Simulation summary

DD-RSH-CAM with spin-orbit coupling run on AlSb finished: offset of the lowest direct gap above the band gap calculated with DD-RSH-CAM = 0.63 eV
r2SCAN run on IrSi₂ (#225) finished: theoretical density = 9.02 g cm⁻³, energy relative to the most stable decomposition products = 58 meV per atom, cohesive energy Ec = 6.01 eV per atom, electronic density of states at the Fermi level N(EF) = 0.31 per eV per atom
r2SCAN run on ZrNiGeAs (#129) finished: theoretical density = 7.68 g cm⁻³
r2SCAN run on MgAu₆Zn₈ (#148) finished: bare conduction-electron plasma energy Ep = 6.51 eV, minimum unscreened plasma energy over polarizations = 6.44 eV, plasmonic figure of merit −ε′/ε″ at 633 nm = 0.41, solar absorptance of an opaque sample = 28 %, visible transmittance T_vis at a film thickness of 10 nm = 27 %, spectral extent of optical hyperbolicity = 0.00 eV
r2SCAN with HSE06 band edges run on Mg2ZnS3 (Cc), Zn on S's site, site 4a at 0.38 0.08 0.13, in the growth that favours it most (remark: further charges may be stable) finished: formation energy (EF = Eg/2) = 2.94 eV
PBEsol run on WPd₂Ag (#123), +1.5% equibiaxial strain in (001), other strain components zero finished: DOS within ~0.2 eV of EF = 0.456 states/eV per atom, Fermi velocity averaged over the Fermi surface = 5.590 10⁵ m/s, energy difference ΔE with respect to the unstrained lattice = 9.567 meV per atom, average of the two in-plane principal stresses (tension taken as positive) = 6.535 GPa
r2SCAN run on Mg(OH)F (#62) finished: shear modulus G = 49.6 GPa, Young's modulus E = 122 GPa, transverse contraction ratio = 0.23, theoretical density = 2.79 g cm⁻³, K = 72.7 GPa, Ranganathan–Ostoja-Starzewski anisotropy index = 0.35; vs expt.: Mg(OH)F (phase not stated): density = 2.743 g/cm³ (X-ray density, X-ray cell volume)
r2SCAN+U+rVV10 run on Cs2Fe2Br7 (Cm) finished: E_hull = 87 meV per atom, theoretical density = 3.72 g cm⁻³